We ran LDA on monoclinic YSc₆InN₈ (space group #12) and found that its volume of the unit cell (32 atoms) is 367.7 Å³.
When trigonal AlB₃N₄ (space group #156) is calculated with PET-OMAD-S (machine-learned potential), the volume of the unit cell (Z = 1) is 56.04 Å³.